Within BLYP, Mn2 Pd1 Sc3 in P4/mmm, no. 123 (remark: doubtful) is found to have a conventional cell volume of 109.0 Å³ and a number of formula units Z of 1.
Ba1 F6 Ge1 in Fm-3m, no. 225 was studied in r2SCAN, where its conventional cell volume equals 675.8 Å³, its number of formula units Z equals 4 and its volume per atom equals 21.12 Å³.
As2 C1 Ca2 Sc2 in P-6m2, no. 187 was studied in PBE, where its conventional cell volume (Z = 1) equals 164.5 Å³.
Within HSE06, MgZnO2 in P4/mmm is found to have a conventional cell volume of 38.14 Å³ and a number of formula units Z of 1.
Within r2SCAN, Hf1 La1 O6 Sc1 Sr1 in Pc, no. 7 is found to have a conventional cell volume (20 atoms) of 269.8 Å³.
B4 C4 Hg1 Li3 in P2/m, no. 10 was studied in PBE, where its conventional cell volume equals 114.9 Å³ and its number of atoms in the cell equals 12.
Within r2SCANh, NaMg4N3 in R-3m is found to have a conventional cell volume (hexagonal axes, Z = 3) of 310.1 Å³.
Within HSE06, Ca5 Ga18 La6 O6 Pd1 S36 in P1, no. 1 is found to have a conventional cell volume of 1586 Å³ and a number of atoms in the cell of 72.
B5PAsSb3 in R3m was studied in SevenNet-0 (machine-learned potential), where its conventional cell volume (hexagonal axes) equals 488.2 Å³ and its number of formula units Z equals 3.
Within LAK, spinel CdCr2O4 in Fd-3m is found to have a conventional cell volume (Z = 8) of 659.1 Å³ and a volume per atom of 11.77 Å³.
Within r2SCAN, PdAuCuSn4 in P2/m is found to have a conventional cell volume of 304.5 Å³ and a number of formula units Z of 2.
Within r2SCAN, Ag2 Ca1 O12 P4 in P4/nbm, no. 125 is found to have a conventional cell volume of 483.0 Å³ and a number of formula units Z of 2.
Within r2SCAN, Fe1 Sn1 in C2/m, no. 12 is found to have a conventional cell volume of 285.8 Å³, a number of formula units Z of 8 and a volume per atom of 17.86 Å³.
Within PET-OMAD-S (machine-learned potential), Ag1 Pd1 Rh1 Zr1 in Pmmm, no. 47 is found to have a conventional cell volume of 63.43 Å³, a number of atoms in the cell of 4 and a volume per atom of 15.86 Å³.
Within r2SCAN, CsGdSiO4 in I-4 is found to have a conventional cell volume of 315.4 Å³ and a number of atoms in the cell of 14.
Ba2CuS3 in Immm was studied in SevenNet-l3i5 (machine-learned potential), where its conventional cell volume (Z = 2) equals 329.6 Å³.